When tetragonal Sr-Au-In-Al compound SrAu2InAl in I-4m2 is calculated with DFT-r2SCAN, the energy above the convex hull is 63 meV per atom, the cohesive energy per atom is 3.55 eV/atom, the DOS(EF) is 0.50 per eV per atom, the unrenormalised electronic heat capacity coefficient is 5.90 mJ/(mol K²), the ρ is 8.92 g/cm³ and the ΔHf (incl. SOC) is -0.642 eV/atom.

When tetragonal silver gallium selenide (AgGa2Se4) in I-4 is calculated with r2SCAN+rVV10, the energy above the convex hull is 84 meV per atom, the cohesive energy per atom is 3.32 eV/atom, the DOS(EF) is 0.75 per eV per atom, the unrenormalised electronic heat capacity coefficient is 12.39 mJ/(mol K²) and the ρ is 5.37 g/cm³.

We ran PBEsol+DMFT on tetragonal V-Sn compound VSn4 in I-42m (-1% [100] uniaxial strain) and found that its electronic heat capacity coefficient is 14.660 mJ/(mol K²).

When tetragonal TmSbTe in P4/nmm (element: Te) is calculated with r2SCAN+rVV10, harmonic, the r2SCAN first phonon gap ω_top/ω_bottom (no gap = 1) is 1, the r2SCAN-calculated energy of zero-point motion is 19.3 meV per atom, the r²SCAN-calculated S_vib at 298 K is 131.1 J/(mol K), the tellurium phonon band centre ωav (r2SCAN) is 111 cm-1 and the tellurium mean force constant ⟨F⟩ calculated with r2SCAN is 98 N/m.